DFT results

formula & symmetry & system & functional & result \\
\hline
BaAgPuS$_3$ & Cmcm, no. 63 & - & r²SCAN+rVV10 & site moments (Pu) 4.75 μB \\
CaTi$_2$O$_5$ & Pbam, no. 55 & vacancy on the Ca sublattice (VCa) & HSE06 & transition level above valence band (+2/0) 1.55 eV; transition level below conduction band (+2/0) 2.74 eV; transition level above valence band (0/-2) 1.59 eV; transition level below conduction band (0/-2) 2.70 eV \\
Ca$_2$VNi$_2$ & C2/m, no. 12 & - & PBEsol & density 4.361 g/cm³; mean distance to the nearest neighbour 2.621 Å; lattice constant a 6.538 Å; lattice constant b 9.224 Å; lattice constant c 3.922 Å; β of the conventional cell 126.9 ° \\
Fe2Pd8Pt & C2/m & - & r2SCAN & mean Bader basin volume (Fe) 10.5 Å³; mean Bader basin volume (Pd) 15.3 Å³; mean Bader basin volume (Pt) 17.3 Å³ \\